Calculated properties

compound; space group; theory; result
monoclinic AgCoY4; C2/c; DFT-r2SCAN; "convex hull distance ΔE_hull 32 meV per atom; cohesive energy of the solid 4.13 eV atom⁻¹; density of states at the Fermi level 0.75 per eV per atom; unrenormalized Sommerfeld coefficient γ_0 10.56 mJ/(mol K²); ρ_calc 5.54 g/cm³"
CaRh6Sb3As; P-6m2; DFT-r2SCAN; "convex hull distance ΔE_hull 23 meV per atom; cohesive energy of the solid 4.73 eV atom⁻¹; density of states at the Fermi level 0.54 per eV per atom; unrenormalized Sommerfeld coefficient γ_0 14.0 mJ/(mol K²); ρ_calc 9.53 g/cm³; formation energy per atom including spin-orbit coupling -0.615 eV atom⁻¹"
monoclinic Ir2Ni4Sr3; C2/m; DFT-r2SCAN; "convex hull distance ΔE_hull 33 meV per atom; cohesive energy of the solid 4.39 eV atom⁻¹; density of states at the Fermi level 0.58 per eV per atom; unrenormalized Sommerfeld coefficient γ_0 12.33 mJ/(mol K²); ρ_calc 8.13 g/cm³; formation energy per atom including spin-orbit coupling -0.142 eV atom⁻¹"
Mn4TiS8; R-3m; DFT-r2SCAN; "convex hull distance ΔE_hull 71 meV per atom; cohesive energy of the solid 4.15 eV atom⁻¹; density of states at the Fermi level 0.40 per eV per atom; unrenormalized Sommerfeld coefficient γ_0 12.2 mJ/(mol K²); ρ_calc 3.59 g/cm³"